First-principles data

Sr2YCoO5 (P4/mmm); r2SCAN+U; unit cell volume 122.3 Å³; number of formula units Z 1
Sc2Ga3AlN6 (C2/m); MACE-MPA-0 (machine-learned potential); volume of the unit cell (Z = 2) 242.5 Å³; volume per atom 10.11 Å³
Fr2TaOCl5 (I4mm); hybrid DFT (HSE06); cell volume 599.5 Å³; number of formula units Z 2
orthorhombic iron metagermanate (Cmcm, orthorhombic); DFT (r2SCAN); cell volume 187.7 Å³; number of formula units Z 4
monoclinic TiZr3Si4O16 (C2, monoclinic); DFT (PBEsol) (remark: doubtful: it relaxed to a cell whose proportions differ from the given one's by over 8%); conventional cell volume 458.1 Å³; number of formula units Z 2
rhombohedral In2LaNaCl6 (R3, rhombohedral); hybrid DFT (HSE06); unit cell volume (hexagonal axes, 30 atoms) 983.9 Å³; volume per atom 32.80 Å³
ScAuAg (I4mm); DFT (PBEsol); unit cell volume 107.3 Å³; number of atoms in the cell 6
rhombohedral Al3CuNb2 (R-3m, rhombohedral); r2SCAN+D3(BJ)-ATM; conventional cell volume (hexagonal axes, 18 atoms) 268.7 Å³; volume per atom 14.93 Å³
tetragonal BaHAt (P4/nmm, tetragonal); optB88-vdW; unit cell volume (Z = 2) 184.8 Å³
monoclinic GaAl3Mg2O8 (Cm, monoclinic); MACE-MPA-0+D3(BJ) (machine-learned potential); unit cell volume 247.4 Å³; number of atoms in the cell 28
monoclinic Mg2TeS (Cm, monoclinic); DFT (r2SCAN); volume of the conventional unit cell 664.6 Å³; number of formula units Z 6; volume per atom 27.69 Å³
trigonal Al2GaInN4 (P3m1, trigonal); DFT (PBEsol); conventional cell volume 95.07 Å³; number of formula units Z 1
orthorhombic MgCaSeS (Amm2, orthorhombic); SevenNet-0+D3(BJ) (machine-learned potential); unit cell volume (Z = 4) 371.1 Å³
trigonal Hg3Se2Te (P3m1, trigonal); r2SCAN+SOC; unit-cell volume 186.9 Å³; number of atoms in the cell 6
orthorhombic MoWTa (Amm2, orthorhombic); DFT (PBEsol); unit-cell volume 193.0 Å³; number of atoms in the cell 12
trigonal ordered Ge0.75Si0.25 (P3m1, trigonal); PET-MAD-S 1.6 (machine-learned potential); cell volume V (4 atoms) 88.52 Å³